| Formula | Symmetry | Functional | Remark | Result |
|---|---|---|---|---|
| W3NbSe8 | Pmm2 | LDA | - | conventional cell volume 237.4 Å³; number of formula units Z 1 |
| Ba5B29O4 | C2 | r²SCAN | - | conventional cell volume 1678 Å³; number of formula units Z 4; volume per atom 11.04 Å³ |
| Cu3BiY2O6 | C2/m | HSE | - | conventional cell volume 380.9 Å³; number of atoms in the cell 24 |
| TiCoSi | P63mc | GGA-PBEsol | - | conventional cell volume (6 atoms) 77.15 Å³; volume per atom 12.86 Å³ |
| GaIn3B2P6 | P3m1 | GGA-PBEsol | - | conventional cell volume 235.4 Å³; number of formula units Z 1 |
| In2N | P6_3mc | LDA | - | conventional cell volume 98.57 Å³; number of formula units Z 2; volume per atom 16.43 Å³ |
| NbMg2N3 | C2/c | LDA | - | conventional cell volume 289.4 Å³; number of atoms in the cell 24 |
| ScSbS3 | R3c | GGA-PBEsol | - | conventional cell volume (hexagonal axes) 686.4 Å³; number of atoms in the cell 30 |
| AlTlPAs | Cc | GGA-PBEsol | - | conventional cell volume 395.1 Å³; number of formula units Z 4 |
| GaNi3La3 | Cmcm | r²SCAN | - | conventional cell volume (28 atoms) 593.3 Å³ |
| InHBr | Immm | r²SCAN | doubtful: it relaxed to a cell whose proportions differ from the given one's by over 8% | conventional cell volume (12 atoms) 374.6 Å³ |
| alpha-tungsten hexachloride | - | optB86b-vdW | - | conventional cell volume (hexagonal axes) 530.5 Å³; number of atoms in the cell 21 |
| SiAs2S5 | C2 | r2SCAN+rVV10 | - | conventional cell volume 457.8 Å³; number of formula units Z 2 |
| Sr2N2Cl | C2/c | r²SCAN | - | conventional cell volume 398.4 Å³; number of formula units Z 4; volume per atom 19.92 Å³ |
| Ni2VTa3 | Fmm2 | GGA-PBEsol | - | conventional cell volume (24 atoms) 349.6 Å³ |
| MgBi2O4 | P4/ncc | GGA-PBEsol | - | conventional cell volume (28 atoms) 397.6 Å³ |